DFT results

Formula  Space group  Case  Theory  Sommerfeld constant [mJ/(mol K²)]
Ti2W3  -  (0001)-cut slab, about 9 Å thick ({111} on the underlying cubic axes), with Al for the outermost Ti  PBEsol+DMFT  11.770
Ru2Ir3Ag3  Pmm2, #25  -  PBEsol+DMFT  34.224
Mo2RhPt  Cmmm, #65  -  PBEsol+DMFT  8.500
NbWMoSe6  Cm  sheet, 1 layer  PBEsol+DMFT  17.046
Ti2Pt3Zn2  R-3m  (0001) surface, 6.6 Å film  PBEsol+DMFT  14.819
TiAl2Si2  P-3m1, #164  -  PBEsol+DMFT  3.430
NbZn4  R-3m  -  PBEsol+DMFT  6.100
Co6AlGa  P4/mmm  +0.75% biaxial strain in the (110) plane  PBEsol+DMFT  97.68
WIr3Co2  -  (110) film, about 8 Å thick (on the ordered crystal's own axes), with Ni for the outermost Co  PBEsol+DMFT  32.004
Ta2WNi  P4/mmm  -  PBEsol+DMFT  9.396
Cr3Ru7  C2/m, #12  -  PBEsol+DMFT  40.82
epsilon-Ni3N  -  +2% biaxial strain in the (10-10) plane  PBEsol+DMFT  8.776